Computed values

Q: What does r2SCANh give for HgZnSi2As3P (Pc)?
A: The theoretical VBM–CBM gap is 1.78 eV.

Q: What does r²SCAN give for La4PdO7 (C2/m)?
A: The elastic constant C44 is 40.0 GPa, the elastic constant C55 is 57.3 GPa, the elastic constant C66 is 82.1 GPa, the elastic constant C15 is -6.3 GPa, the elastic constant C25 is -6.6 GPa and the elastic constant C35 is 20.0 GPa.

Q: What does r²SCAN give for Sr2Zn3Al (Fmmm)?
A: The Im ε_inter at ħω = 3 eV is 5.3 and the Im ε_inter at ħω = 5 eV is 3.6.

Task: estimate the r²SCAN result for GaZr3N2 (P63/mmc).
Answer: (1/ρ)(dρ/dT) at 300 K 0.41 % per K, 77 K resistivity 7.6 μΩ cm, 8 nm wire resistivity at 300 K along the best of three axes 87 μΩ cm, current-weighted MFP at 300 K 3.3 nm, Drude relaxation time at 300 K 7.8 fs and electronic thermal conductivity from the Wiedemann–Franz law at 300 K 11 W/(m·K)

Q: What does GGA-PBEsol give for SnF3 (Fm-3m) (remark: without LO-TO splitting)?
A: The highest phonon wavenumber at q = 0 (without LO–TO splitting) is 534 cm-1.

Task: estimate the r²SCAN result for K_i in α-quartz SiO2 (remark: the host may rearrange around K_i(-1)).
Answer: (+1/-1) level relative to the valence band maximum 5.71 eV

Task: estimate the r2SCAN+rVV10 result for a (001)-oriented surface of tetragonal LaBiOS2 (terminated by S over Bi).
Answer: scalar surface stress ½ Tr f (positive if tensile) 0.0 N/m

Task: estimate the r2SCAN+U shifted to the HSE06 gap result for NiAu2F8 (P21/c).
Answer: static refractive index n(0) 1.73, high-frequency dielectric constant ε_∞ 2.99, n at 589 nm 1.76, long-wavelength Δn 0.254, birefringence value (Δn) at λ = 589 nm 0.277 and Abbe's number 29

Task: estimate the r²SCAN result for ScNi2Al (Fm-3m).
Answer: superconducting T_c for a Coulomb pseudopotential of 0.10 0.00 K and superconducting T_c for a Coulomb pseudopotential of 0.16 0.00 K

Task: estimate the r²SCAN result for the 151Eu Mössbauer spectrum of Ra6EuCl2F12 (P-6).
Answer: Eu IS vs. EuF3 -15.0 mm/s, nuclear quadrupole coupling constant of europium 15.25 mm/s, principal component of the electric field gradient at the europium site 12.1 ×10²¹ V/m² and η_Q(Eu) 0.00

Q: What does r2SCAN with spin–orbit coupling give for holes in Mg2ScSbO6 (R3)?
A: The Seebeck coefficient at 900 K and a carrier concentration of 1e+18 cm⁻³ is 913 μV K⁻¹, the Seebeck coefficient at 900 K and a carrier concentration of 1e+19 cm⁻³ is 714 μV K⁻¹, the Seebeck coefficient at 900 K and a carrier concentration of 1e+20 cm⁻³ is 516 μV K⁻¹ and the Seebeck coefficient at 900 K and a carrier concentration of 1e+21 cm⁻³ is 318 μV K⁻¹.

Q: What does r²SCAN give for MgTe (F-43m) (-2% biaxial strain in the (111) plane)?
A: The lattice parameter a is 6.410 angstrom, the D_calc is 3.834 g/cm3, the average nearest-neighbour interatomic distance is 2.771 angstrom, the shortest bond length from Te to its first coordination sphere is 2.771 angstrom, the longest Te bond length in the first coordination shell is 2.791 angstrom and the strain along the (111) plane normal is 1.547 %.
Measurements on unstrained MgTe (wurtzite, P63mc) find a density of 3.85 g/cm³. Measurements on unstrained MgTe (zincblende, F-43m) find a = 6.42 Å.